Calculated properties

compound & space group & theory & remark & result \\
\hline
AlCuSc3 & Cmcm & DFT-r2SCAN & - & interstitial electron count per f.u. 0.29 \\
PdCs2C2 & P-3m1 & DFT-r2SCAN & - & mean Cs on-site force constant 27 N/m; mean Pd on-site force constant 158 N/m; mean C on-site force constant 488 N/m \\
CuB2F8 & C2/m & r2SCAN+rVV10 & - & vibrational free energy at 50 K 82 meV atom⁻¹; vibrational free energy at 100 K 79 meV atom⁻¹; vibrational free energy at 200 K 67 meV atom⁻¹; vibrational free energy at 298 K 49 meV atom⁻¹; vibrational free energy at 600 K -41 meV atom⁻¹; vibrational free energy at 1000 K -213 meV atom⁻¹ \\
a-Zr0.6W0.4O2.4 & - & r2SCAN+rVV10 & a learned potential made the glass; this method failed its lab check; its conductivities tend to be low & κAF(100 K) 0.374 W/m-K; κAF(150 K) 0.510 W/m-K; κAF(200 K) 0.607 W/m-K; κAF(250 K) 0.676 W/m-K; κAF(400 K) 0.794 W/m-K; κAF(500 K) 0.833 W/m-K \\